Computed values

1. ScTiCu4Al2 in I4_1/amd, no. 141: r2SCAN hull distance 0.0 meV per atom, E_coh 4.33 eV atom⁻¹, electronic density of states at the Fermi level N(E_F) 0.27 per eV per atom, unrenormalized Sommerfeld coefficient γ_0 5.20 mJ/(mol K²), crystallographic density D_x 5.96 g/cm³